Calculated properties

| Formula | Symmetry | Method | Unit cell volume [Å³] | Number of atoms in the cell | Volume per atom [Å³] |
|---|---|---|---|---|---|
| Ba₂Au₃InAl₄ | P-4m2, no. 115 | r2SCAN meta-GGA | 233.7 | 10 | 23.37 |